Calculated properties

orthorhombic AlMg₂AgS₄ (Pmn2₁), element: S
functional: the Bethe-Salpeter equation for an X-ray absorption spectrum (on r²SCAN's bands)
remark: at one of S's 3 sites
σ_abs at the first S K-edge XAS peak (BSE): 0.28 Mb

orthorhombic Na₂SiOS₂ (Cmc2₁)
functional: the Bethe-Salpeter equation for an X-ray absorption spectrum (on r²SCAN's bands)
σ_abs at the first S K-edge XAS peak (BSE): 0.20 Mb